We ran r2SCAN+U on Y2NiRhO6 in P21/c and found that its E_f is -2.55 eV atom⁻¹.
We ran r²SCAN on a neutral vacant scandium site (Va_Sc) (14-fold site) in Ag2RuSc3 in P4/mmm (supercell of 24 atoms) and found that its mean outward displacement of first-shell atoms from the defect site is -0.026 Å and its maximum displacement of a host atom from its unrelaxed position is 0.083 Å.
When Rh3Ca4C5 in C2/m is calculated with r²SCAN, the reflectance (λ = 450 nm) is 37 %, the reflectance (λ = 550 nm) is 37 %, the reflectance (λ = 633 nm) is 41 % and the reflectance (λ = 650 nm) is 43 %.
We ran r2SCAN+rVV10 on Na3CaEu2BiSb2 in Amm2 and found that its atomic volume is 30.0 Å3/atom.
When L12 CdPt3 is calculated with PBEsol, the average DOS within approximately ±0.2 eV of the Fermi level is 0.899 states/eV per atom and the ⟨v_F⟩ is 4.399 10⁵ m/s.
When Ge5O25As6 in P-31c is calculated with r2SCAN+rVV10, the K_0 is 70 GPa.
We ran HSE06 on the Gd2S3-type scandium(III) oxide(100) surface (11.2-Å-thick slab) and found that its computed band gap is 4.27 eV. In experiments on bulk Sc2O3 (bixbyite, Ia-3), the band gap is 6.3 eV.
We ran r2SCAN+U on Al2VO4 in Cmcm and found that its maximum magnetic moment on an individual atom is 2.09 μB.